Q: What does DFT (r2SCAN) give for TiV3N4 [Pm-3m]?
A: The optical absorption per unit volume of a small spherical particle in water between 400 and 700 nm is 21 μm²/μm³ and the optical absorption per unit volume of a small spherical particle in water between 700 and 1350 nm is 3.7 μm²/μm³.

Q: What does r²SCAN+rVV10 give for AuGeTe [P21/c]?
A: The optical absorption per unit volume of a small spherical particle in water between 400 and 700 nm is 12 μm²/μm³ and the optical absorption per unit volume of a small spherical particle in water between 700 and 1350 nm is 4.6 μm²/μm³.

Task: estimate the DFT (r2SCAN) result for Pt5Cu2Ga [Pbam].
Answer: optical absorption per unit volume of a small spherical particle in water between 400 and 700 nm 17 μm²/μm³ and optical absorption per unit volume of a small spherical particle in water between 700 and 1350 nm 3.2 μm²/μm³

Task: estimate the DFT (r2SCAN) result for Mg5Ga3 [I4/mcm].
Answer: optical absorption per unit volume of a small spherical particle in water between 400 and 700 nm 9.8 μm²/μm³ and optical absorption per unit volume of a small spherical particle in water between 700 and 1350 nm 2.1 μm²/μm³

Task: estimate the DFT (r2SCAN) result for HfRhPtGa [I-4m2].
Answer: optical absorption per unit volume of a small spherical particle in water between 400 and 700 nm 10 μm²/μm³ and optical absorption per unit volume of a small spherical particle in water between 700 and 1350 nm 3.6 μm²/μm³

Task: estimate the DFT (r2SCAN) result for LaScRuO6 [P312].
Answer: optical absorption per unit volume of a small spherical particle in water between 400 and 700 nm 14 μm²/μm³ and optical absorption per unit volume of a small spherical particle in water between 700 and 1350 nm 2.0 μm²/μm³

Task: estimate the DFT (r2SCAN) result for Y3Ir8B6 [Fmmm].
Answer: optical absorption per unit volume of a small spherical particle in water between 400 and 700 nm 13 μm²/μm³ and optical absorption per unit volume of a small spherical particle in water between 700 and 1350 nm 3.7 μm²/μm³

Task: estimate the DFT (r2SCAN) result for Mg2ZrPt3 [P-3m1].
Answer: optical absorption per unit volume of a small spherical particle in water between 400 and 700 nm 27 μm²/μm³ and optical absorption per unit volume of a small spherical particle in water between 700 and 1350 nm 3.9 μm²/μm³

Q: What does DFT (r2SCAN) give for Pd8Zn2Se [P4/mmm]?
A: The optical absorption per unit volume of a small spherical particle in water between 400 and 700 nm is 18 μm²/μm³ and the optical absorption per unit volume of a small spherical particle in water between 700 and 1350 nm is 3.7 μm²/μm³.

Task: estimate the r²SCAN+rVV10 result for La4SnGeTe2 [P2/m].
Answer: optical absorption per unit volume of a small spherical particle in water between 400 and 700 nm 14 μm²/μm³ and optical absorption per unit volume of a small spherical particle in water between 700 and 1350 nm 6.7 μm²/μm³

Q: What does DFT (r2SCAN) give for BaAg3Zn2 [Cmcm]?
A: The optical absorption per unit volume of a small spherical particle in water between 400 and 700 nm is 25 μm²/μm³ and the optical absorption per unit volume of a small spherical particle in water between 700 and 1350 nm is 3.8 μm²/μm³.

Task: estimate the DFT (r2SCAN) result for Au8Ga2Sn [C2/m].
Answer: optical absorption per unit volume of a small spherical particle in water between 400 and 700 nm 17 μm²/μm³ and optical absorption per unit volume of a small spherical particle in water between 700 and 1350 nm 2.8 μm²/μm³